| compound | symmetry | method | remark | result |
|---|---|---|---|---|
| Sn2S3Se | Pmn21 | SCAN+rVV10 | - | unit-cell volume (12 atoms) 286.6 Å³ |
| CdMg2O3 | No. 12 | DFT (PBEsol) | - | unit cell volume 255.9 Å³; number of atoms in the cell 24 |
| 3C-GaP | - | PBE+D3 | - | unit cell volume (8 atoms) 166.7 Å³ |
| HfSnPtSe6 | P312 | rVV10 | - | volume of the conventional unit cell (9 atoms) 233.0 Å³ |
| Mg4SbPN6 | No. 8 | optPBE-vdW | - | unit cell volume (24 atoms) 300.1 Å³; volume per atom 12.50 Å³ |
| MoCoAs2 | No. 194 | HSE06 hybrid DFT | - | unit cell volume (Z = 2) 116.0 Å³; volume per atom 14.50 Å³ |
| Cu2NiInF7 | Imma | PBE+U | - | unit cell volume (44 atoms) 592.7 Å³ |
| InCsI2 | No. 164 | PET-OMAD-S (machine-learned potential) | - | unit-cell volume (4 atoms) 186.9 Å³ |
| SrPb2SbAs | R3m | rev-vdW-DF2 | - | conventional cell volume (hexagonal axes) 489.8 Å³; number of atoms in the cell 15; volume per atom 32.65 Å³ |
| MnTe2 | No. 205 | r2SCAN meta-GGA | doubtful | unit cell volume 342.5 Å³; number of atoms in the cell 12; volume per atom 28.54 Å³ |
| Ag4BeO6 | No. 166 | SevenNet-l3i5 (machine-learned potential) | - | unit cell volume (hexagonal axes) 494.9 Å³; number of atoms in the cell 33; volume per atom 15.00 Å³ |
| HfSr2GeO6 | No. 87 | r2SCAN meta-GGA | - | volume of the unit cell 245.8 Å³; number of atoms in the cell 20 |
| AuCoSi2 | No. 31 | DFT (PBEsol) | - | volume of the conventional unit cell 110.5 Å³; number of formula units Z 2; volume per atom 13.81 Å³ |
| FeB | P-6m2 | HSE06 hybrid DFT | - | cell volume (2 atoms) 15.64 Å³; volume per atom 7.820 Å³ |
| Li2B4O7 | No. 2 | r2SCAN+rVV10 | - | unit-cell volume 519.5 Å³; number of atoms in the cell 52; volume per atom 9.990 Å³ |
| Ti2W2SSe7 | No. 6 | DFT-LDA | - | cell volume 235.5 Å³; number of formula units Z 1 |
| H4PF | No. 186 | DFT-LDA | - | cell volume V 182.7 Å³; number of atoms in the cell 12 |
| Sc5AlN6 | P-3m1 | r2SCAN meta-GGA | - | cell volume V (Z = 1) 131.2 Å³; volume per atom 10.93 Å³ |
| NbFe3Li2O8 | No. 9 | PBE+U | - | cell volume (Z = 4) 607.0 Å³ |
| Hf4TeS3O20 | Pm | SevenNet-l3i5 (machine-learned potential) | - | volume of the conventional unit cell (Z = 1) 462.4 Å³; volume per atom 16.52 Å³ |
| Pb3MgSe4 | No. 221 | DFT-LDA | - | unit cell volume 207.7 Å³; number of formula units Z 1; volume per atom 25.96 Å³ |
| In2PI | No. 156 | DFT-LDA | - | unit cell volume 324.4 Å³; number of formula units Z 3 |
| Cu3Zn4 | No. 139 | PET-MAD-S 1.6 (machine-learned potential) | - | unit cell volume 178.2 Å³; number of atoms in the cell 14 |
| InAgRbCsBr6 | No. 216 | DFT (PBEsol) | - | volume of the conventional unit cell 1290 Å³; number of atoms in the cell 40; volume per atom 32.24 Å³ |
| Ir2MoTi3 | No. 65 | r2SCAN meta-GGA | - | cell volume 180.2 Å³; number of formula units Z 2; volume per atom 15.01 Å³ |
| Ga2Ru | No. 70 | DFT (PBEsol) | - | cell volume V 332.6 Å³; number of formula units Z 8; volume per atom 13.86 Å³ |
| AlNi6Ti | No. 123 | r2SCAN meta-GGA | - | conventional cell volume 89.20 Å³; number of atoms in the cell 8; volume per atom 11.15 Å³ |
| BiSb3S6 | No. 11 | r2SCAN+rVV10 | - | cell volume 499.2 Å³; number of atoms in the cell 20 |
| V2AgSbO8 | No. 12 | DFT-LDA | - | unit-cell volume 331.2 Å³; number of formula units Z 2; volume per atom 13.80 Å³ |
| Nb3Te4 | No. 176 | r2SCAN meta-GGA | - | volume of the unit cell (14 atoms) 370.6 Å³ |
| t-ZrO2 | - | vdW-DF | - | conventional cell volume (6 atoms) 71.91 Å³; volume per atom 11.99 Å³ |
| HT-clinoenstatite MgSiO3 | - | rigid-ion Morse (force field) | - | unit-cell volume (40 atoms) 441.6 Å³ |